{"compound": "HfCl2", "space_group": "P63/mmc", "method": "r²SCAN+rVV10", "volume of the conventional unit cell [Å³]": 124.4, "number of atoms in the cell": 6}
{"compound": "Al2SbAs", "space_group": "No. 115", "method": "PBE", "remark": "doubtful", "volume of the conventional unit cell [Å³]": 107.1, "number of formula units Z": 1, "volume per atom [Å³]": 26.78}